TiW3 in Fm-3m; DFT (PBEsol); cell volume 248.2 Å³; number of atoms in the cell 16
Al5Cu2Ni3 in P4/mmm, no. 123; DFT (PBE); cell volume (10 atoms) 125.7 Å³
NaBBr4 in Cmcm, no. 63; PET-MAD-S 1.6 (machine-learned potential); cell volume 742.6 Å³; number of atoms in the cell 24
MgSb2 in Cmce, no. 64; r2SCAN meta-GGA; cell volume (Z = 12) 1032 Å³
YTiGe in P4/nmm; PET-OMat-S (machine-learned potential); cell volume (Z = 2) 126.4 Å³
Al2GaN3 in Cm, no. 8; PET-OMat-S (machine-learned potential); cell volume 264.0 Å³; number of formula units Z 4
Zn3Cd2CaO6 in P3m1, no. 156; DFT (PBE); cell volume (12 atoms) 177.7 Å³
SeO2 in P42/mbc, no. 135; AM05; cell volume 379.9 Å³; number of formula units Z 8; volume per atom 15.83 Å³